DFT results

Pd4Pt4Ga (I4/mmm)
functional: r²SCAN
cell volume (Z = 2): 268.0 Å³
volume per atom: 14.89 Å³

cadmium tin diarsenide (CdSnAs2) (R-3m)
functional: r2SCAN+rVV10
cell volume (hexagonal axes): 269.5 Å³
number of atoms in the cell: 12